Calculated properties

[r²SCAN+U] Rb2NaCoF6 (Immm): magnetic moment = 0.00 μB per formula unit